Ti₆In₂ON (Fm3̄m) by r2SCAN (remark: doubtful: it includes the strain energy of another functional's geometry) -> ΔE_mix vs. Pm3̄m Ti₃InN and Pm3̄m Ti₃InO -1.167 meV atom⁻¹